Simulation summary

NbNi2SeTe2 in #11 by r²SCAN+rVV10 → mean interband ε2 from 800 to 2500 nm 14
AgAl4Ba2Si3 in #115 by DFT (r2SCAN) → mean interband ε2 from 800 to 2500 nm 31
Y2Pd3GaSn4 in P-4m2 by DFT (r2SCAN) → mean interband ε2 from 800 to 2500 nm 28
RhAuBi4 in C2/c by r²SCAN+rVV10 → mean interband ε2 from 800 to 2500 nm 41
B2FeNb2 in #65 by DFT (r2SCAN) → mean interband ε2 from 800 to 2500 nm 36
SrLaGa4 in P6/mmm by DFT (r2SCAN) → mean interband ε2 from 800 to 2500 nm 21
La2GeSi in Cmc21 by DFT (r2SCAN) → mean interband ε2 from 800 to 2500 nm 21
Ge3Ir2Tb3 in #63 by DFT (r2SCAN) → mean interband ε2 from 800 to 2500 nm 28
In7Ir2Zr in #139 by DFT (r2SCAN) → mean interband ε2 from 800 to 2500 nm 31
S3SiY4 in #139 by DFT (r2SCAN) → mean interband ε2 from 800 to 2500 nm 6.3
V8CN2 in C2/m by DFT (r2SCAN) → mean interband ε2 from 800 to 2500 nm 49
Ba2MgSn7 in #115 by DFT (r2SCAN) → mean interband ε2 from 800 to 2500 nm 37
CaGaZn in #62 by DFT (r2SCAN) → mean interband ε2 from 800 to 2500 nm 26
AuRuTe4 in #10 by r²SCAN+rVV10 → mean interband ε2 from 800 to 2500 nm 25
HfIn2 in #63 by DFT (r2SCAN) → mean interband ε2 from 800 to 2500 nm 34
NbO4Zr in #109 by DFT (r2SCAN) → mean interband ε2 from 800 to 2500 nm 9.3
BaPt4Au8 in I4/mmm by DFT (r2SCAN) → mean interband ε2 from 800 to 2500 nm 38
CaPd3PtB in P6/mmm by DFT (r2SCAN) → mean interband ε2 from 800 to 2500 nm 31
dizirconium silicide in #140 by DFT (r2SCAN) → mean interband ε2 from 800 to 2500 nm 32
AuGaMgPd in #216 by DFT (r2SCAN) → mean interband ε2 from 800 to 2500 nm 16
AsPtY in #194 by DFT (r2SCAN) → mean interband ε2 from 800 to 2500 nm 22
NiPt in #141 by DFT (r2SCAN) → mean interband ε2 from 800 to 2500 nm 56
MgHf2ZrIr4 in R-3m by DFT (r2SCAN) → mean interband ε2 from 800 to 2500 nm 23
Al3La2Ru in #166 by DFT (r2SCAN) → mean interband ε2 from 800 to 2500 nm 44